DFT results

Calculations on YZr15Si16 (space group Cm) with DFT (r2SCAN) yield a total magnetic moment per atom of 0.0 Bohr magnetons per atom.